Computed values

tetragonal Cu₂ZnGeTe₄ (space group I-42m, No. 121)
functional: r²SCAN
shear modulus of elasticity: 26 GPa
modulus of elasticity in tension: 68 GPa

orthorhombic PtTe₅ (space group Cmmm, No. 65)
functional: r2SCAN+rVV10
nearest-neighbour Pt–Te distance: 2.68 Å
NN Te–Te separation: 2.99 Å

orthorhombic Sc₁₁Co₄Al₉ (space group Cmmm, No. 65)
functional: r²SCAN
Co-site V_zz: 8.03 ×10²¹ V/m²
η of the EFG at Co: 0.64
modulus of the cobalt nuclear quadrupole coupling e²Qq/h: 81.6 MHz
maximum cobalt nuclear quadrupole resonance (NQR) frequency: 16.7 MHz

tetragonal GdPoCl (space group P4/nmm, No. 129)
functional: r2SCAN+rVV10
energy above the convex hull: 0.0 meV atom⁻¹
cohesive energy (E_coh): 4.62 eV atom⁻¹
crystallographic density D_x: 8.27 g/cm^3
spin-orbit-corrected formation energy per atom: -1.871 eV atom⁻¹

ZnY2Pd3 (space group P4/mmm), on the lattice of MgY2Pd3
functional: LDA
remark: doubtful: the k-mesh, or the interpolation on it, may be too coarse
average DOS within approximately ±0.2 eV of the Fermi level: 0.544 states/eV per atom

tetragonal Rh₅Zn₂SnB₂ (space group P4/mbm, No. 127)
functional: r²SCAN
CIE L*: 76
redness (a*): 0.00
CIE 1976 b* coordinate: 3
CIELAB chroma C*: 3

orthorhombic Te₂SO₇ (space group Pmn2₁, No. 31)
functional: r2SCAN+rVV10 and r2SCAN
remark: signs depend on the cell's orientation
piezoelectric coefficient e15: -0.70 C m⁻²
piezoelectric coefficient e24: 0.45 C m⁻²
piezoelectric coefficient e31: 0.44 C m⁻²
piezoelectric coefficient e32: 0.78 C m⁻²
piezoelectric coefficient e33: 1.36 C m⁻²

cubic ScPdCuGa (space group F-43m, No. 216)
functional: r²SCAN
shear modulus of elasticity: 27.4 GPa
modulus of elasticity in tension: 76.7 GPa
Poisson's ratio: 0.40
crystallographic density D_x: 7.73 g/cm^3
bulk modulus B: 128 GPa
A^U: 0.87

hexagonal Nb₄SnC₂Bi (space group P-6m2, No. 187)
functional: r²SCAN
modulus of the bismuth nuclear quadrupole coupling e²Qq/h: 435 MHz
maximum bismuth nuclear quadrupole resonance (NQR) frequency: 72.5 MHz

rhombohedral Sn₂AsSe (space group R-3m, No. 166), start: r²SCAN
functional: G0W0@r2SCAN
τ_e at 2 eV (G₀W₀): 14.4 fs
inelastic mean free path of electrons at 2 eV from one-shot GW: 15.1 nm
τ_h at 2 eV (G₀W₀): 8.4 fs
hot-hole inelastic mean free path λ_h at 2 eV from one-shot GW: 7.0 nm
inelastic mean free path of electrons at 5 eV from one-shot GW: 2.2 nm

ScSi on SiGe(110)
functional: r²SCAN
interfacial energy per unit area (γ_int): 0.98 J/m²

Ho2CdS4 (space group Fd-3m)
functional: r2SCAN+rVV10
remark: without LO-TO splitting
maximum zone-center phonon frequency (no LO-TO splitting): 347 1/cm

monoclinic Ga₇BN₈ (space group Cm, No. 8), Cr_Ga defect, 4b site (0.34, 0.24, 0.17)
functional: r2SCAN with HSE06 band edges
(0/-1) CTL above the VBM: 3.03 eV
(0/-1) CTL below the CBM: 0.36 eV

trigonal Hf₂N₂Se (space group P-3m1, No. 164)
functional: r²SCAN
hole effective mass in the ab plane: 0.69 mₑ
m_h* along c: 0.35 mₑ

monoclinic BaAgCrTe₃ (010) surface (space group P2₁/m, No. 11), film 8.5 angstroms in thickness
functional: HISS
remark: doubtful: the k-points may have missed a band edge, or a crossing of bands
surface IP: 4.4 eV

Hf3Fe8In (space group R3m)
functional: r²SCAN
cell volume per atom: 14 Å³ per atom